DFT results

Calculations on KNaFe2I8 (C2/m) with r²SCAN+U+rVV10 yield a mean Bader basin volume (K) of 24.1 Å³, a mean Bader basin volume (Na) of 10.1 Å³, a mean Bader basin volume (Fe) of 14.2 Å³ and a mean Bader basin volume (I) of 53.0 Å³.

Calculations on cesium rubidium manganese chloride (Cs₂RbMn₂Cl₇) (I4/mmm, tetragonal) with r²SCAN+U+rVV10 yield a mean Bader basin volume (Cs) of 37.2 Å³, a mean Bader basin volume (Rb) of 27.3 Å³, a mean Bader basin volume (Mn) of 11.2 Å³ and a mean Bader basin volume (Cl) of 30.7 Å³.

With r2SCAN, we obtain for RaGa2O4 (P6322) a mean Bader basin volume (Ra) of 29.6 Å³, a mean Bader basin volume (Ga) of 9.0 Å³ and a mean Bader basin volume (O) of 16.5 Å³.

Calculations on Ge₃O₄ (P4₂/mbc, tetragonal) with r2SCAN yield a mean Bader basin volume (Ge) of 13.9 Å³ and a mean Bader basin volume (O) of 12.4 Å³.

With r²SCAN+rVV10, we obtain for rubidium lithium zirconium selenide (RbLiZrSe₃) (P2₁/m, monoclinic) a mean Bader basin volume (Rb) of 28.0 Å³, a mean Bader basin volume (Li) of 3.5 Å³, a mean Bader basin volume (Zr) of 13.6 Å³ and a mean Bader basin volume (Se) of 37.5 Å³.

With r2SCAN, we obtain for silver zirconium sulfide (AgZr₄S₈) (R3̄m, rhombohedral) a mean Bader basin volume (Ag) of 19.0 Å³, a mean Bader basin volume (Zr) of 12.5 Å³ and a mean Bader basin volume (S) of 28.9 Å³.

With r²SCAN+rVV10, we obtain for MgAsSe3 (R-3) a mean Bader basin volume (Mg) of 6.2 Å³, a mean Bader basin volume (As) of 17.8 Å³ and a mean Bader basin volume (Se) of 33.4 Å³.

With r2SCAN, we obtain for Nb2FeAu (P4/mmm) a mean Bader basin volume (Nb) of 14.9 Å³, a mean Bader basin volume (Fe) of 13.8 Å³ and a mean Bader basin volume (Au) of 20.8 Å³.

Calculations on Sn₄AsSe₆ (Cc, monoclinic) with r²SCAN+rVV10 yield a mean Bader basin volume (Sn) of 25.3 Å³, a mean Bader basin volume (As) of 21.6 Å³ and a mean Bader basin volume (Se) of 31.3 Å³.

Calculations on SrPd2Bi (R-3m) with r²SCAN+rVV10 yield a mean Bader basin volume (Sr) of 19.9 Å³, a mean Bader basin volume (Pd) of 23.9 Å³ and a mean Bader basin volume (Bi) of 30.1 Å³.

With r2SCAN, we obtain for Hf5TiFe6 (Immm) a mean Bader basin volume (Hf) of 13.6 Å³, a mean Bader basin volume (Ti) of 10.2 Å³ and a mean Bader basin volume (Fe) of 16.9 Å³.

Calculations on intermetallic BaCa₂Pt₂ (I4/mmm, tetragonal) with r2SCAN yield a mean Bader basin volume (Ba) of 29.7 Å³, a mean Bader basin volume (Ca) of 15.2 Å³ and a mean Bader basin volume (Pt) of 39.7 Å³.

Calculations on intermetallic Ca₃RhZn (Pmmn, orthorhombic) with r2SCAN yield a mean Bader basin volume (Ca) of 17.0 Å³, a mean Bader basin volume (Rh) of 41.7 Å³ and a mean Bader basin volume (Zn) of 39.6 Å³.

With r2SCAN, we obtain for Ag₇SeS₂F₂ (Imm2, orthorhombic) a mean Bader basin volume (Ag) of 20.5 Å³, a mean Bader basin volume (Se) of 26.4 Å³, a mean Bader basin volume (S) of 21.7 Å³ and a mean Bader basin volume (F) of 13.6 Å³.

With r2SCAN, we obtain for calcium sulfite (P2₁/m, monoclinic) a mean Bader basin volume (Ca) of 12.0 Å³, a mean Bader basin volume (S) of 9.3 Å³ and a mean Bader basin volume (O) of 13.8 Å³.

Calculations on intermetallic Hf₂IrGa (P2₁/m, monoclinic) with r2SCAN yield a mean Bader basin volume (Hf) of 14.2 Å³, a mean Bader basin volume (Ir) of 26.2 Å³ and a mean Bader basin volume (Ga) of 19.6 Å³.